When Ga2InN3 (P3m1) is calculated with DFT-PBEsol, the elastic stiffness coefficient c13 is 88.98 GPa, the elastic stiffness coefficient c33 is 346.2 GPa, the elastic stiffness coefficient c44 is 65.76 GPa, the νH is 0.293, the calculated Vickers hardness (empirical relation) is 11.95 GPa and the longitudinal wave speed cL in a polycrystal is 6.468 km s⁻¹.
When SrMgSi (P-6m2) is calculated with DFT-PBEsol, the elastic stiffness coefficient c13 is 21.61 GPa, the elastic stiffness coefficient c33 is 41.05 GPa, the elastic stiffness coefficient c44 is 21.48 GPa, the ħω_p (directional average) is 2.085 eV, the unscreened plasma energy in the basal plane is 1.770 eV and the Drude plasma energy ħω_p along the c axis is 2.604 eV.
When TiSiC2 (P-4m2) is calculated with DFT (LDA), the elastic stiffness coefficient c13 is 146.7 GPa, the elastic stiffness coefficient c33 is 311.3 GPa, the elastic stiffness coefficient c44 is 48.38 GPa, the νH is 0.366, the longitudinal wave speed cL in a polycrystal is 8.720 km s⁻¹ and the polycrystalline shear wave velocity is 4.006 km s⁻¹.
When HfNbN2 (P-6m2) is calculated with DFT (r2SCAN), the elastic stiffness coefficient c13 is 148.8 GPa, the elastic stiffness coefficient c33 is 609.9 GPa, the elastic stiffness coefficient c44 is 141.9 GPa, the ħω_p (directional average) is 4.283 eV, the unscreened plasma energy in the basal plane is 3.583 eV and the Drude plasma energy ħω_p along the c axis is 5.417 eV.
We ran DFT-PBEsol on TiAgAl2 (P4/mmm) and found that its elastic stiffness coefficient c13 is 91.55 GPa, its elastic stiffness coefficient c33 is 165.7 GPa, its elastic stiffness coefficient c44 is 81.77 GPa, its ħω_p (directional average) is 4.416 eV, its unscreened plasma energy in the basal plane is 4.043 eV and its Drude plasma energy ħω_p along the c axis is 5.081 eV.
When Ca3Sb2 (P-3m1) is calculated with DFT-PBEsol, the elastic stiffness coefficient c13 is 29.23 GPa, the elastic stiffness coefficient c33 is 35.60 GPa, the elastic stiffness coefficient c44 is 24.50 GPa, the νH is 0.301, the longitudinal wave speed cL in a polycrystal is 3.926 km s⁻¹ and the polycrystalline shear wave velocity is 2.096 km s⁻¹.
We ran DFT-PBEsol on ZrWC (P3m1) and found that its elastic stiffness coefficient c13 is 136.5 GPa, its elastic stiffness coefficient c33 is 423.7 GPa, its elastic stiffness coefficient c44 is 56.27 GPa, its ħω_p (directional average) is 1.753 eV, its unscreened plasma energy in the basal plane is 1.758 eV and its Drude plasma energy ħω_p along the c axis is 1.745 eV.
When TaMoN (P3m1) is calculated with DFT-PBEsol, the elastic stiffness coefficient c13 is 256.6 GPa, the elastic stiffness coefficient c33 is 448.1 GPa, the elastic stiffness coefficient c44 is 102.2 GPa, the ħω_p (directional average) is 6.654 eV, the unscreened plasma energy in the basal plane is 6.360 eV and the Drude plasma energy ħω_p along the c axis is 7.205 eV.
We ran DFT (r2SCAN) on Cu2RhPt (I4/mmm) and found that its elastic stiffness coefficient c13 is 197.6 GPa, its elastic stiffness coefficient c33 is 220.2 GPa, its elastic stiffness coefficient c44 is 99.20 GPa, its ħω_p (directional average) is 5.231 eV, its unscreened plasma energy in the basal plane is 5.484 eV and its Drude plasma energy ħω_p along the c axis is 4.687 eV.
We ran DFT-PBEsol on LuAu2 (I4/mmm) (on the lattice of ScAu2) and found that its elastic stiffness coefficient c13 is 139.8 GPa, its elastic stiffness coefficient c33 is 324.1 GPa, its elastic stiffness coefficient c44 is 74.90 GPa, its ħω_p (directional average) is 5.295 eV, its unscreened plasma energy in the basal plane is 5.427 eV and its Drude plasma energy ħω_p along the c axis is 5.019 eV.
When WCo2Al (P4/mmm) is calculated with DFT (r2SCAN), the elastic stiffness coefficient c13 is 164.3 GPa, the elastic stiffness coefficient c33 is 387.5 GPa, the elastic stiffness coefficient c44 is 189.5 GPa, the ħω_p (directional average) is 4.848 eV, the unscreened plasma energy in the basal plane is 5.012 eV and the Drude plasma energy ħω_p along the c axis is 4.500 eV.
We ran DFT (r2SCAN) on TaHfC2 (P4/mmm) and found that its elastic stiffness coefficient c13 is 136.3 GPa, its elastic stiffness coefficient c33 is 609.1 GPa, its elastic stiffness coefficient c44 is 200.8 GPa, its νH is 0.205, its longitudinal wave speed cL in a polycrystal is 6.521 km s⁻¹ and its polycrystalline shear wave velocity is 3.971 km s⁻¹.